r2SCAN+rVV10 gives ScCl₃·6H₂O (P2₁/c, monoclinic) an E(VB) − E(VB−1) of 0.00 eV. r2SCAN+rVV10 predicts that BiLa₄Te₃ (R3̄m, rhombohedral) has a L* value of 57, an a* value of 1, a colour coordinate b* of -1 and a C* of 2.